Calculated properties

r2SCAN run on Cu₂ZnSiSe₂S₂ [Fmm2], (113) face, Cu-terminated, with S beneath, from the bulk band edges finished: valence band maximum below the vacuum level = 5.17 eV
HSE06 run on Rb2KBiF6 [Fm-3m], (100) surface, ending in half a plane of Rb over F, from the bulk band edges finished: valence band maximum below the vacuum level = 5.88 eV
HSE06 run on NiSiP₂ [P3m1], (11-20) face, d_slab = 5.2 Å finished: valence band maximum below the vacuum level = 5.21 eV
r2SCAN run on TlMnAs3S6 [P31c], (11-20) surface, ending in S over As (out of AsS) and S, from the bulk band edges finished: valence band maximum below the vacuum level = 6.03 eV
r²SCAN+U run on MgFeAlO₄ [P4₁22], (001) face, terminated by half a layer of Mg, with O beneath, from the bulk band edges finished: valence band maximum below the vacuum level = 5.86 eV
mTASK run on HgB₂C₈N₈ [P-3m1], 2D form, 1L finished: valence band maximum below the vacuum level = 10.07 eV
r²SCAN+rVV10 run on InAlO3 [P63/mmc], (10-10) surface finished: valence band maximum below the vacuum level = 5.78 eV
r²SCAN+rVV10 run on Ruddlesden-Popper Sr₂TiO₄ [I4/mmm], (001) face finished: valence band maximum below the vacuum level = 4.24 eV
PBEsol run on Mg₂ZnN₂ [C2/m], (100) face, d_slab = 9.3 Å finished: valence band maximum below the vacuum level = 4.70 eV
HSE06 run on La₇GdO₁₂ [I2₁2₁2₁], (101) face, O-terminated, with La₃O₃ beneath, from the bulk band edges finished: valence band maximum below the vacuum level = 5.08 eV
r²SCAN+rVV10 run on AgCd2AlSe4 [I-42m], (110) surface, ending in Se over 2 Cd, from the bulk band edges finished: valence band maximum below the vacuum level = 6.00 eV
r2SCAN run on Zn₆Pd₃O₆(BO₃)₂ [Cmmm], (110) face finished: valence band maximum below the vacuum level = 5.62 eV
HSE12 run on Sr2SeBr2 [R-3m], sheet, 3 layers finished: valence band maximum below the vacuum level = 7.58 eV
HSE06 run on Ca₂LuRuO₆ [P2₁/c], (10-1) face, O-terminated, with O, O and Ca beneath, from the bulk band edges finished: valence band maximum below the vacuum level = 6.30 eV
r2SCAN run on ZnGeO3 [Pnma], (001) surface, 5.0 Å film finished: valence band maximum below the vacuum level = 6.86 eV
r2SCAN run on farringtonite Mg₃(PO₄)₂, (010) face, terminated by half a layer of Mg, with O beneath, from the bulk band edges finished: valence band maximum below the vacuum level = 6.81 eV